DFT results

Crystal, Space group, Method, Result
Ba2AgCo3F12, C2/m, r2SCAN+U, upper limit of the phonon spectrum 674 cm-1; highest longitudinal-optic mode frequency at the Brillouin zone centre 674 cm-1
SrAu4Zn2, I4/mmm, r²SCAN, ρ 12.51 g/cm^3; energy above the convex hull of competing phases 31 meV/atom; cohesion energy 3.11 eV/atom; Fermi-level density of states 0.25 per eV per atom